[r2SCAN meta-GGA] AgMnCr₄Se₈ (space group F4̄3m, no. 216): root-mean-square displacement of Ag along one axis at 298 K = 0.115 Å, root-mean-square displacement of Mn along one axis at 298 K = 0.100 Å, root-mean-square displacement of Cr along one axis at 298 K = 0.094 Å, root-mean-square displacement of Se along one axis at 298 K = 0.095 Å
[r2SCAN+U] Ce₂I₃Cl₃ (space group P6̄, no. 174): saturation magnetization = 0.091 T